Simulation summary

crystal & symmetry & case & method & Ni-site substitutional solution enthalpy of Ge [eV] & solution energy of Ge on the Ni site at saturation [eV] & Ge_Ni defect relaxation volume ΔV$_{rel}$ [Å^3] \\
\hline
NiIr$_{2}$ & Immm & isolated Ge impurity & r²SCAN & 0.59 & 1.44 & 3.8 \\